crystal  symmetry  theory  V/N [A^3/atom]
HfTi3CN  Amm2  HISS  13.2